Calculated properties

crystal, space group, system, theory, remark, result
ScGaN₂, "P3m1, #156", under uniaxial strain of -1.5% in the [1-100] direction, DFT (r2SCAN), without LO-TO splitting, highest zone-center phonon frequency 640 cm-1
TaNbN₂ (11-20) surface, "P-6, #174", -, DFT (r2SCAN), -, surface energy 2.89 J/m2
La2U2S9, Pmma, -, DFT (r2SCAN), -, energy above hull 50 meV/atom; cohesive energy 5.30 eV/atom; density 6.19 g/cm³; formation energy with spin-orbit coupling -1.814 eV/atom
Pt2Te3Se, C2/m, -, r2SCAN+rVV10, -, colour CIELAB (L*) 82; colour CIELAB (a*) -1; colour CIELAB (b*) -1; colour CIELAB (C*) 2